compound; functional; remark; kAF (T = 300 K) [W/m·K]; thermal diffusivity at 300 K [mm²/s]
amorphous Sb36Ge28S19Te17; r2SCAN+rVV10; "a learned potential made the glass; this method failed its lab check; its conductivities tend to be low"; 0.164; 0.122
non-crystalline Si0.9Ca0.1Ox; r2SCAN+rVV10; "a learned potential made the glass; the cells have voids; this method failed its lab check; its conductivities tend to be low"; 0.906; 0.532
non-crystalline lanthanum hafnium oxynitride (La0.56Hf0.44O1.405N0.21); r2SCAN+rVV10; "a learned potential made the glass; this method failed its lab check; its conductivities tend to be low"; 0.730; 0.332
non-crystalline Al0.29Ta0.27Hf0.25Si0.19O1.99; r2SCAN+rVV10; "a learned potential made the glass; this method failed its lab check; its conductivities tend to be low"; 0.703; 0.314
non-crystalline Ti0.74Nb0.2Si0.06O2.1; r2SCAN+rVV10; "a learned potential made the glass; this method failed its lab check; its conductivities tend to be low"; 1.08; 0.431
non-crystalline hafnium lanthanum oxynitride (Hf0.7La0.3O1.105N0.497); r2SCAN+rVV10; "a learned potential made the glass; this method failed its lab check; its conductivities tend to be low"; 0.759; 0.334
amorphous Ge44Sb20Se36; r2SCAN+rVV10; "a learned potential made the glass; this method failed its lab check; its conductivities tend to be low"; 0.187; 0.130
non-crystalline Si0.55Al0.27B0.11Ti0.07O1.81; r2SCAN+rVV10; "a learned potential made the glass; the cells have voids; this method failed its lab check; its conductivities tend to be low"; 0.891; 0.479